Computed values

When tetragonal TiAgZnSn (space group P4mm) is calculated with PBEsol, the unit-cell volume (4 atoms) is 69.57 Å³ and the volume per atom is 17.39 Å³. When Th2CuAgAs2O2 (space group P-4m2) is calculated with PBEsol, the unit-cell volume is 135.3 Å³, the number of atoms in the cell is 8 and the volume per atom is 16.91 Å³.